Calculated properties

Q: What does DFT-r2SCAN give for orthorhombic GaPt3Ni [Cmcm]?
A: The nearest neighbours (Pt–Ga) is 2.59 Å and the nearest neighbours (Ni–Pt) is 2.61 Å.

Task: estimate the r2SCAN with HSE06 band edges result for Br incorporated on the S sublattice in hexagonal NbKS2 [P63/mmc].
Answer: zero phonon line (hole capture at charge 0) 0.85 eV, relaxation energy (hole capture at charge 0) 0.22 eV, mean phonon energy (hole capture at charge 0) 24 meV, lower bound on the Huang Rhys factor (hole capture at charge 0) 9.0, classical barrier to nonradiative capture (hole capture at charge 0) 0.45 eV and emission peak if radiative (hole capture at charge 0) 0.63 eV

Q: What does DFT-HSE06 give for conduction-band electrons in triclinic Sb8Se9S3 [P-1]?
A: The Seebeck coefficient at 600 K (doping 1e+18 per cm³) is -578 μV/K, the Seebeck coefficient at 600 K (doping 1e+19 per cm³) is -380 μV/K, the Seebeck coefficient at 600 K (doping 1e+20 per cm³) is -189 μV/K and the Seebeck coefficient at 600 K (doping 1e+21 per cm³) is -43 μV/K.

Task: estimate the r2SCAN+rVV10 result for rhombohedral Ga2RbCsI8 [R-3].
Answer: field gradient Vzz (Cs) -3.03 ×10²¹ V/m², field gradient's asymmetry (Cs) 0.00, quadrupole coupling size (Cs) 0.251 MHz, highest NQR line (Cs) 0.054 MHz, field gradient Vzz (Rb) -0.168 ×10²¹ V/m² and field gradient's asymmetry (Rb) 0.00